Calculations on Zr₉Ta₄Pt (space group P6₃/mmc) with DFT (r2SCAN) yield a reflectance (450 nm) of 54 %, a reflectance (550 nm) of 54 %, a reflectance (633 nm) of 60 % and a reflectance (650 nm) of 60 %.

With DFT (r2SCAN), we obtain for TaNb12Bi3 (space group Pmmm) a states at Fermi level with spin-orbit coupling of 0.56 per eV per atom.

Calculations on ScMgAg (space group P6̄2m) with DFT (r2SCAN) yield a daylight through a 10 nm film of 37 %, a width of hyperbolic range of 0.00 eV and a mean interband ε2 from 800 to 2500 nm of 36.

Calculations on N on Te's site in Zn3Te2Se (space group Cc) (site 4a at 0.39 0.25 0.64) with hybrid DFT (HSE06) yield a transition level above valence band (0/-1) of 0.06 eV and a transition level below conduction band (0/-1) of 2.17 eV.

Calculations on Be vacancy in Be2Sn2As3P (space group C2) with r²SCAN with HSE06 band edges (remark: further charges may be stable) yield a unpaired electrons (charge +2) of 0.00, a unpaired electrons (charge +1) of 1, a unpaired electrons (charge 0) of 0.00 and a unpaired electrons (charge -2) of 0.00.

Calculations on Fe₄Ni (space group C2/m) with DFT (PBEsol) yield a density of 9.08 g/cm³, an energy above competing phases of 94 meV/atom and a states at Fermi level of 1.01 per eV per atom.

Calculations on Ba₂TiOF₆ (space group Cc) with DFT (r2SCAN) yield a largest Pockels coefficient of 24.1 pm/V, a largest n3r of 130 pm/V and a largest n3r over the permittivity along the field of 10.0 pm/V.

Calculations on Cu₂Ga₂O₅ (space group P1̄) with DFT (r2SCAN) yield a largest atomic moment of 0.63 μB, a magnetisation of 0.00 T and a lead of parallel spins over the best other order of -13 meV per magnetic atom.

With DFT (r2SCAN), we obtain for Sr₂MgIrO₆ (space group Fm3̄m) a field gradient's asymmetry (O) of 0.05, a quadrupole coupling size (O) of 4.52 MHz and a highest NQR line (O) of 1.36 MHz.

Calculations on CsTl₂InBr₄ (space group P2/m) (constrained to the RbTl₂InBr₄ lattice) with DFT (r2SCAN) (remark: without LO-TO splitting) yield a highest zone-center phonon of 107 cm⁻¹.

Calculations on NiSbO₂Cl (space group P2₁/m) with r²SCAN+U+rVV10 yield a hole mass (at 11° from c) of 0.55 m_e, a hole mass (along b) of 1.1 m_e and a hole mass (at 11° from the normal to the bc plane) of 8.1 m_e.

With DFT (r2SCAN), we obtain for the PbZr₃O₈ (112) surface (space group I4̄2m) (top layer 2 O, then 2 O and PbZr₃, from the bulk band edges) a surface electron affinity of 4.7 eV.